| Formula | Space group | Method | k²_max (thickness-shear mode) [%] | Largest effective transverse piezoelectric coefficient of a clamped film [C/m2] | Maximum piezoelectric energy-harvesting figure of merit (FOM) [GPa] |
|---|---|---|---|---|---|
| TiIn2ZnO6 | R3 | r2SCAN | 21.6 | 1.92 | 20.1 |
| In2Cu2Te3S | C2 | r2SCAN+rVV10 and r2SCAN | 0.3 | 0.08 | 0 |
| CaSO4 | P6222 | r2SCAN | 0.0 | 0.03 | 0.02 |
| Al2Ag2Te3S | C2 | r2SCAN+rVV10 and r2SCAN | 2.1 | 0.25 | 0.8 |
| RuAsO4 | I41md | PBEsol+U | 0.1 | 0.16 | 0.13 |
| GaCuTeSe | Cc | r2SCAN+rVV10 and r2SCAN | 0.1 | 0.09 | 0.1 |
| Na3Ca3AlSb4 | P63mc | r2SCAN+rVV10 and r2SCAN | 3.9 | 0.46 | 1.4 |
| Y3Gd5O12 | I212121 | r2SCAN and HSE06 | 0.0 | 0.00 | 0 |
| Tb3WO6(BO3) | P63 | r2SCAN | 4.8 | 0.66 | 3.3 |
| GaInCaF6 | P312 | r2SCAN | 34.8 | 1.09 | 11.9 |
| Zn2Si2SbAs3 | C2 | r2SCAN | 0.2 | 0.17 | 0.2 |
| BiCa2Ba2SbSe | I4mm | r2SCAN+rVV10 and r2SCAN | 0.0 | 0.03 | 0.01 |
| Mg7Al22O40 | Cm | r2SCAN | 0.1 | 0.10 | 0.14 |
| GaInZnTe3S | P1 | r2SCAN+rVV10 and r2SCAN | 0.8 | 0.17 | 0.27 |